First-principles data

Task: estimate the SevenNet-0 (machine-learned potential) result for PbScO2F in P2_1/m, #11.
Answer: volume of the conventional unit cell 165.3 Å³, number of formula units Z 2 and volume per atom 16.53 Å³

Q: What does GGA-PBE give for Li4AsVO6 in C2, #5?
A: The conventional cell volume is 219.4 Å³ and the number of atoms in the cell is 24.